DFT results

ZnCa$_2$F$_6$ (P2$_1$/c) by r²SCAN => electronic permittivity 2.16, ionic permittivity 4.92, refractive index 1.47, birefringence 0.025, reflectance below the gap 0.036, electronic polarisability 8.24 Å³ per formula unit
selenium trioxide (Cmcm), external pressure of 2 GPa by HSE06+D3 (remark: doubtful) => hole mass (harmonic mean over directions) 2.757 m_e
Ga$_4$Ni$_5$Nb (P4/mmm) by r²SCAN => electrons per atom (filled shells, Nb 4d) 4.3, band centre from the Fermi level (filled shells, Nb 4d) -2.45 eV, electrons per atom (filled shells, Ni 3d) 8.9, band centre from the Fermi level (filled shells, Ni 3d) -2.24 eV, electrons per atom (filled shells, Ga 4s) 1.1, band centre from the Fermi level (filled shells, Ga 4s) -7.87 eV
Ba8Sn2Bi (C2/m) by r²SCAN => shear modulus 9.4 GPa, Young's modulus 23.7 GPa, Poisson ratio 0.26, density 4.80 g/cm³, hydrostatic bulk modulus 16.0 GPa, universal anisotropy index 0.61
C$_2$H$_5$KN$_3$O$_4$PS (P$\bar{1}$), p-type carriers by r²SCAN+SOC (remark: The holes are so heavy that they may hop rather than move in bands, which the calculation assumes) => highest power factor over relaxation time (300 K) 2.0 ×10¹⁰ W/(m K² s), highest power factor over relaxation time (600 K) 1.5 ×10¹⁰ W/(m K² s), highest power factor over relaxation time (900 K) 1.3 ×10¹⁰ W/(m K² s)
IrMgLa$_2$O$_6$ (R$\bar{3}$) by r²SCAN => formation energy -2.8 eV per atom
C3H5Cl3MnN2 (C2/c) by r²SCAN+rVV10 => net magnetic moment 0.0 μB per atom
RhMnTiHf (P4mm) by r²SCAN => absorption of a small sphere in water (400 to 700 nm) 9.1 μm²/μm³, absorption of a small sphere in water (700 to 1350 nm) 4.2 μm²/μm³
anti-K2NiF4-type Bi$_2$Ca$_4$O, sheared by +1.5% between the [100] and [001] axes by GGA-PBEsol => calculated smallest direct gap 1.030 eV
AlGaF$_6$ (R$\bar{3}$) by first-order quasi-harmonic phonons in HSE06 (with r²SCAN's k-mesh correction) => share of the positive part of the expansion at 300 K that modes with a negative Grüneisen parameter cancel, by HSE06 0.00 %, thermal expansion along a at 300 K by HSE06 30.7 10⁻⁶/K, thermal expansion along b at 300 K by HSE06 30.7 10⁻⁶/K, thermal expansion along c at 300 K by HSE06 2.6 10⁻⁶/K, lowest thermal expansion in any direction at 300 K by HSE06 2.6 10⁻⁶/K, highest thermal expansion in any direction at 300 K by HSE06 30.7 10⁻⁶/K
Ga$_4$Ta$_2$Hf (I4/mmm) by r²SCAN => field gradient Vzz (Hf) 18.2 ×10²¹ V/m², field gradient's asymmetry (Hf) 0.00, quadrupole coupling size (Hf) 1482 MHz, highest NQR line (Hf) 318 MHz, field gradient Vzz (Ta) -27.2 ×10²¹ V/m², field gradient's asymmetry (Ta) 0.00
Zn$_2$Ni$_9$Mn (P4/mmm) by r²SCAN => site moments (Mn) 3.48 μB, site moments (Zn) -0.03 μB
calcium oxalate (Pmna) by r²SCAN => formation energy -2.0 eV per atom [measured: CaC2O4 (phase not stated): formation enthalpy = -1360.6 kJ/mol (single crystal, 298 K)]
ZnCd$_7$Te$_8$ (F$\bar{4}$3m), (100) face by r²SCAN+rVV10 => surface energy 0.5 J/m²
C$_{10}$H$_{10}$F$_6$N$_2$O$_4$ (P2$_1$/c) by r²SCAN+rVV10 => electron density of states mass 11 m_e, effective density of conduction states at 300 K 9.6e+20 per cm³, distance to the next conduction band 0.00 eV, hole mass 4.2 m_e, hole density of states mass 8.3 m_e, effective density of valence states at 300 K 5.9e+20 per cm³
thorium nitride bromide (P4/nmm), O on the N site (O$_{N}$), at the allowed chemical potentials that minimize its formation energy by r²SCAN+rVV10 with HSE06 band edges (remark: further charges may be stable) => formation energy with Fermi level at valence band top (charge +1) -3.37 eV
SnPd$_3$Sr$_2$ (R$\bar{3}$m) by r²SCAN => interband ε2 (0.5 eV) 45, interband ε2 (0.75 eV) 48, interband ε2 (1 eV) 40, interband ε2 (1.25 eV) 24, interband ε2 (1.5 eV) 17, interband ε2 (2 eV) 11
MoNi2Rh (Pmm2) by r²SCAN => resistivity times mean free path along worst axis 17.0 ×10⁻¹⁶ Ω m²
GaSc$_2$N (R$\bar{3}$m) by r²SCAN => colour CIELAB (L*) 74, colour CIELAB (a*) -5, colour CIELAB (b*) 6, colour CIELAB (C*) 8
Np$_2$YRb$_3$Te$_6$ (C2/m), 237Np Mössbauer effect by r²SCAN+rVV10 => isomer shift against NpAl2 (Np) 25 mm/s
RbBS$_3$ (P2$_1$/c), Cl on the S site (Cl$_{S}$), lattice site 4e (0.06, 0.7, 0.87), growth environment where the defect forms most readily by r²SCAN with HSE06 band edges (remark: further charges may be stable) => formation energy with Fermi level in mid gap 1.62 eV
PtZr$_2$Si$_2$Ge (Pmn2$_1$) by r²SCAN => density of states within about 0.4 eV of the Fermi level 0.330 states/eV per atom
half-Heusler BiNiDy, O on the Bi site (O$_{Bi}$), at the allowed chemical potentials that minimize its formation energy by r²SCAN with HSE06 band edges => formation energy with Fermi level at valence band top (charge +1) 5.00 eV, formation energy with Fermi level at valence band top (charge 0) 4.84 eV, formation energy with Fermi level at valence band top (charge -1) 4.94 eV, formation energy with Fermi level at valence band top (charge -2) 5.29 eV, formation energy with Fermi level at valence band top (charge -3) 5.57 eV
CuPd$_3$Y$_2$Ge$_4$ (P$\bar{4}$m2) by r²SCAN => unscreened plasma energy of free electrons 5.28 eV, least unscreened plasma energy over polarisations 4.83 eV, lowest plasmon 15.16 eV, plasmonic quality −ε1/ε2 at 633 nm 0.62, sunlight absorbed by an opaque piece 39 %, daylight through a 10 nm film 40 %